Task: estimate the r2SCAN+rVV10 result for Ti2SnO5 (Pnma).
Answer: calculated density 5.27 g/cm³, energy above the convex hull of competing phases 103 meV atom⁻¹ and crystal binding energy relative to isolated atoms 6.24 eV per atom

In the lab, Mg2Al2SiO5(OH)4 (amesite) shows a density of 2.77 g/cm³.
Task: estimate the r2SCAN+rVV10 result for Mg2Al2SiO5(OH)4 (P21).
Answer: calculated density 2.76 g/cm³, energy above the convex hull of competing phases -13 meV atom⁻¹ and crystal binding energy relative to isolated atoms 5.38 eV per atom